First-principles data

SOGGA gives PtCo4 in I4/m a magnetic moment of 1.4 μB/atom.
HSE06 + SOC predicts that electron transport in kalsilite (KAlSiO₄) in P6₃ has a highest power factor over relaxation time (300 K) of 2.9 ×10¹⁰ W/(m K² s), a highest power factor over relaxation time (600 K) of 8.2 ×10¹⁰ W/(m K² s) and a highest power factor over relaxation time (900 K) of 15 ×10¹⁰ W/(m K² s).
DFT (r2SCAN) predicts that SrLa2Pt2 in P4/mbm has a wavelength (dip in reflectance) of 450 nm and a reflectance (dip in reflectance) of 38 %.
DFT (r2SCAN) gives MgTaNbO₆ in P2₁2₁2 (remark: signs depend on the cell's orientation) a piezoelectric strain coefficient (d14) of -0.5 pC/N, a piezoelectric strain coefficient (d25) of 0.1 pC/N and a piezoelectric strain coefficient (d36) of 0.3 pC/N.
DFT (r2SCAN) gives SrAu₂Zn in R3̄m a resistivity times mean free path, ρλ (in the basal plane) of 10.85 10⁻¹⁶ Ω m² and a resistivity times mean free path, ρλ (along c) of 30.49 10⁻¹⁶ Ω m².
DFT (r2SCAN) predicts that Pt5CuAg2 in I4/mmm has a permittivity at 633 nm (ε1) of -17 and a permittivity at 633 nm (ε2) of 22.
vdW-DF3-opt2 gives Nb₂AlC in R3m a density of states within about 0.2 eV of the Fermi level of 0.391 states/eV per atom and a mean Fermi velocity of 4.852 10⁵ m/s.
DFT (r2SCAN) gives Ca₂Ti₂SnO₈ in C2/m a distance to the next valence band of 0.00 eV.
DFT (r2SCAN) predicts that CaY2As2 in P4/mbm has a reflectance (450 nm) of 32 %, a reflectance (550 nm) of 39 %, a reflectance (633 nm) of 38 % and a reflectance (650 nm) of 37 %.
DFT (r2SCAN) predicts that BaSrMgSi₂O₇ in P2₁ has a mean on site force constant (Ba) of 115 N/m, a mean on site force constant (Sr) of 109 N/m, a mean on site force constant (Mg) of 217 N/m, a mean on site force constant (Si) of 743 N/m and a mean on site force constant (O) of 287 N/m.
r2SCAN + SOC predicts that Er₂MgGe₂ in P4/mbm (remark: The undoped crystal's own electrons and holes change the coefficient by 10 μV/K or more up to 10²¹ per cm³ at 300 K, up to 10²¹ at 600 K and up to 10²¹ at 900 K, and the second set's often at heavier doping and lower temperature too. Those values hang on the overlap, and on giving electrons and holes the same relaxation time. r2SCAN can close a real gap. In the DFT code and without spin-orbit coupling, HSE06 gives these bands no gap) has a undoped Seebeck coefficient (a, 300 K) of 6 μV/K, a undoped Seebeck coefficient (a, 600 K) of 13 μV/K, a undoped Seebeck coefficient (a, 900 K) of 20 μV/K, a undoped Seebeck coefficient (c, 300 K) of -2 μV/K, a undoped Seebeck coefficient (c, 600 K) of -5 μV/K and a undoped Seebeck coefficient (c, 900 K) of -9 μV/K.
Measurements on TiO2 (brookite, Pbca) find a mean surface energy of 1 J/m² (calorimetry). DFT (r2SCAN) gives the (021) surface of brookite (titanium(IV) oxide) a surface energy of 0.9 J/m2.
DFT (r2SCAN) gives Hf2Fe2Ge2C in C2/m an electrons per atom (filled shells, Hf 5d) of 3.1, a band centre from the Fermi level (filled shells, Hf 5d) of -3.38 eV, an electrons per atom (filled shells, Fe 3d) of 6.7, a band centre from the Fermi level (filled shells, Fe 3d) of -3.28 eV, an electrons per atom (filled shells, Ge 4s) of 1.3 and a band centre from the Fermi level (filled shells, Ge 4s) of -10.05 eV.
hybrid DFT (HSE06) gives GeHfO₃ in Pm3̄m (under 6 GPa pressure) a calculated band gap of 2.7 eV.
HSE06 + SOC predicts that electron transport in Ba₂YAg₅S₆ in C2/m has a highest power factor over relaxation time (300 K) of 3.9 ×10¹⁰ W/(m K² s), a highest power factor over relaxation time (600 K) of 11 ×10¹⁰ W/(m K² s) and a highest power factor over relaxation time (900 K) of 18 ×10¹⁰ W/(m K² s).
r2SCAN+rVV10 predicts that C13H10N4 in Cc has a hole mass (along c) of 1.0 m_e and a hole mass (along a) of 4.3 m_e.
DFT (r2SCAN) gives BaMgIrGa₂ in P4/mmm a quadrupole coupling size (Mg) of 25.6 MHz, a highest NQR line (Mg) of 7.67 MHz, a field gradient Vzz (Ga) of -21.5 ×10²¹ V/m², a field gradient's asymmetry (Ga) of 0.35, a quadrupole coupling size (Ga) of 89.1 MHz and a highest NQR line (Ga) of 45.4 MHz.
DFT (r2SCAN) predicts that Mg₂Rh₅Si₃ in Cmc2₁ has a mean Bader basin volume (Mg) of 5.3 Å³, a mean Bader basin volume (Rh) of 19.2 Å³ and a mean Bader basin volume (Si) of 11.8 Å³.
r2SCAN+rVV10 gives Ta₀.₇₂W₀.₂₈O₂.₆₄ glass (remark: a learned potential made the glass) a Cahill-Pohl minimum thermal conductivity at 300 K of 0.65 W/(m K), a Cahill-Pohl minimum thermal conductivity at high temperature of 0.69 W/(m K), a longitudinal speed of sound of 3.53 km/s and a transverse speed of sound of 2.02 km/s.
r2SCAN+SOC predicts that a neutral Ti vacancy (site 3 of 3) in NbTi3O8 in Pmm2 (24-atom cell) has a density of states within about 0.4 eV of the Fermi level of 0.414 states/eV per atom.
r2SCAN+U shifted to the HSE06 gap gives CaMn₂ZrO₆ in R3 a calculated onset above band gap of 0.36 eV, an onset of direct absorption at 10 per μm of 1.80 eV, a direct absorption at 589 nm of 27 per μm and an efficiency of an ideal solar cell 0.5 μm thick by direct absorption of 20.5 %.
DFT (r2SCAN) gives CaMg₂Zn₆ in P6/mmm a colour CIELAB (L*) of 90, a colour CIELAB (a*) of 3, a colour CIELAB (b*) of 2 and a colour CIELAB (C*) of 3.
r2SCAN with the coupling to phonons gives antiperovskite La₃AlN in Pm3̄m a Sommerfeld coefficient γ in r2SCAN of 7.37 mJ/(mol K²).
DFT (r2SCAN) gives Ta₄CuP in P4/mcc a plasma frequency of 3.37 eV, a rms Fermi velocity of 3.09 ×10⁵ m/s, a resistivity times mean free path of 14.3 ×10⁻¹⁶ Ω m², a lowest plasma frequency of 3.37 eV, a highest plasma frequency of 3.38 eV and a resistivity times mean free path along best axis of 13.8 ×10⁻¹⁶ Ω m².